Compound & Symmetry & System & Method & Remark & Result \\
\hline
ScHfAl₂ & Cmmm & - & r2SCAN & - & cell volume per atom 18.9 Å^3/atom \\
MoIr₂Al & P4/mmm & - & r2SCAN & - & lowest optical phonon frequency at Γ (imaginary shown as negative) 114.1 cm⁻¹ \\
CaNi₅Ge₃ & P4/mbm & - & r2SCAN & - & number of 3d electrons per nickel atom in filled states 8.9; barycentre of the filled part of the Ni 3d band referenced to the Fermi energy -2.08 eV; number of 4s electrons per germanium atom in filled states 1.5; barycentre of the filled part of the Ge 4s band referenced to the Fermi energy -9.50 eV; number of 4p electrons per germanium atom in filled states 3.3; barycentre of the filled part of the Ge 4p band referenced to the Fermi energy -3.87 eV \\
C₃₂H₃₆Cl₂N₄O₄Ru & P-1 & - & r2SCAN with spin–orbit coupling & - & Eg (r2SCAN+SOC) 1.01 eV \\
HfAu₄Al₃ & R-3m & - & r2SCAN & - & imaginary part of the interband dielectric function at 3 eV 15; imaginary part of the interband dielectric function at 5 eV 5.0 \\
CuNiO₂ & C2/m & - & HSE06 & - & maximum local moment m_max 1.68 μB; saturation magnetic polarisation Js 0.00 T; ferromagnetic stabilization energy relative to the lowest competing magnetic order -81 meV per magnetic atom \\
Y₂ScN₃ & Immm & (103) surface plane, outermost layer Y₂ScN₃, subsurface Y₂ScN₃, from the bulk band edges & r2SCAN & - & surface EA 2.91 eV \\
CaAgScF₆ & P4₂nm & - & r2SCAN & - & no 1.510; refractive index for polarisation parallel to the c-axis 1.538 \\
a-Si₀.₈Mg₀.₂O₁.₈/4H-SiC insulator-semiconductor interface & - & - & r2SCAN with hybrid band edges & a learned potential made the glass & hole tunneling barrier 2.867 eV \\
YCo₂Zn & Pmma & - & SevenNet-0 (machine-learned potential) & - & K0 77 GPa \\
Hf₂TiS₄Se₂ & P3m1 & - & r2SCAN+D3(BJ) & - & lowest optical phonon frequency at Γ (imaginary shown as negative) 19.69 cm⁻¹ \\
Ti₄C₂AsTe & P-6m2 & - & r2SCAN & - & imaginary part of the interband dielectric function at 3 eV 13; imaginary part of the interband dielectric function at 5 eV 12 \\
TiMnSb & P4/nmm & - & r2SCAN & - & magnetization M 0.00 μB per atom \\
BiN2F5 & Immm & +3.6% shear strain between [010] and [100] & G0W0+BSE & - & electron–hole binding energy of the lowest direct excitonic state 3.544 eV; EX (lowest bright state) 4.178 eV; refractive index at λ = 589 nm from the Bethe–Salpeter equation 1.458 \\
CsUO₃Cl & P2₁/m & - & r2SCAN & - & hole effective mass along b 2.5 m0; hole effective mass at 2° from the a axis 18 m0 \\
GeS on MoTe2 & - & - & r2SCAN+rVV10 with HSE06 band edges & this method failed a lab check: barrier for holes & valence band discontinuity ΔEv (positive if higher in MoTe₂) 0.372 eV \\